First-principles data

Mg3Rh3Ge (R-3m); r²SCAN; mass of magnesium liberated in step 1 relative to initial sample mass 5.4 %